Computed values

1. Sc2CuGa3 (Fmmm): r²SCAN imaginary dielectric function ε2 (interband only) at 3 eV 15, imaginary dielectric function ε2 (interband only) at 5 eV 12
2. SnPt12Mg3 (P4/mmm, No. 123): r²SCAN imaginary dielectric function ε2 (interband only) at 0.5 eV 67, imaginary dielectric function ε2 (interband only) at 0.75 eV 49, imaginary dielectric function ε2 (interband only) at 1 eV 36, imaginary dielectric function ε2 (interband only) at 1.25 eV 31, imaginary dielectric function ε2 (interband only) at 1.5 eV 32, imaginary dielectric function ε2 (interband only) at 2 eV 34
3. Al5PtPdCa (Imm2, No. 44): r²SCAN imaginary dielectric function ε2 (interband only) at 3 eV 13, imaginary dielectric function ε2 (interband only) at 5 eV 5.9
4. GaIn2Au4Ba2 (I4/mmm, No. 139): r²SCAN imaginary dielectric function ε2 (interband only) at 0.5 eV 42, imaginary dielectric function ε2 (interband only) at 0.75 eV 50, imaginary dielectric function ε2 (interband only) at 1 eV 34, imaginary dielectric function ε2 (interband only) at 1.25 eV 23, imaginary dielectric function ε2 (interband only) at 1.5 eV 15, imaginary dielectric function ε2 (interband only) at 2 eV 10
5. NiLuSi2 (Cmcm, No. 63): r²SCAN imaginary dielectric function ε2 (interband only) at 3 eV 15, imaginary dielectric function ε2 (interband only) at 5 eV 9.5
6. GaScCa (P4/nmm, No. 129): r²SCAN imaginary dielectric function ε2 (interband only) at 3 eV 11, imaginary dielectric function ε2 (interband only) at 5 eV 4.8
7. Sr2CaPt4Zn3 (P-4m2): r²SCAN imaginary dielectric function ε2 (interband only) at 3 eV 10, imaginary dielectric function ε2 (interband only) at 5 eV 5.3
8. Mg2YAs2 (P-3m1, No. 164): r²SCAN imaginary dielectric function ε2 (interband only) at 3 eV 11, imaginary dielectric function ε2 (interband only) at 5 eV 12
9. ZnNiAc (P-6m2, No. 187): r²SCAN imaginary dielectric function ε2 (interband only) at 0.5 eV 51, imaginary dielectric function ε2 (interband only) at 0.75 eV 51, imaginary dielectric function ε2 (interband only) at 1 eV 47, imaginary dielectric function ε2 (interband only) at 1.25 eV 41, imaginary dielectric function ε2 (interband only) at 1.5 eV 26, imaginary dielectric function ε2 (interband only) at 2 eV 20
10. Ir3RhGe4 (Pm, No. 6): r²SCAN imaginary dielectric function ε2 (interband only) at 3 eV 13, imaginary dielectric function ε2 (interband only) at 5 eV 12
11. Cu2CeGe2 (I4/mmm, No. 139): r²SCAN imaginary dielectric function ε2 (interband only) at 0.5 eV 41, imaginary dielectric function ε2 (interband only) at 0.75 eV 57, imaginary dielectric function ε2 (interband only) at 1 eV 35, imaginary dielectric function ε2 (interband only) at 1.25 eV 28, imaginary dielectric function ε2 (interband only) at 1.5 eV 24, imaginary dielectric function ε2 (interband only) at 2 eV 18
12. ordered Hf0.5Zr4.5Sn (P4/mmm, No. 123): r²SCAN imaginary dielectric function ε2 (interband only) at 0.5 eV 90, imaginary dielectric function ε2 (interband only) at 0.75 eV 74, imaginary dielectric function ε2 (interband only) at 1 eV 53, imaginary dielectric function ε2 (interband only) at 1.25 eV 39, imaginary dielectric function ε2 (interband only) at 1.5 eV 28, imaginary dielectric function ε2 (interband only) at 2 eV 20
13. SnAu2Tb2 (P4/mbm, No. 127): r²SCAN imaginary dielectric function ε2 (interband only) at 3 eV 14, imaginary dielectric function ε2 (interband only) at 5 eV 6.0
14. IrMgTb4 (F-43m, No. 216): r²SCAN imaginary dielectric function ε2 (interband only) at 3 eV 11, imaginary dielectric function ε2 (interband only) at 5 eV 5.5
15. ordered Ba0.5Sr0.5Cu (P6_3mc, No. 186): r2SCAN+rVV10 imaginary dielectric function ε2 (interband only) at 3 eV 4.9, imaginary dielectric function ε2 (interband only) at 5 eV 2.4
16. ScNi5P (P4/mmm): r²SCAN imaginary dielectric function ε2 (interband only) at 3 eV 14, imaginary dielectric function ε2 (interband only) at 5 eV 9.1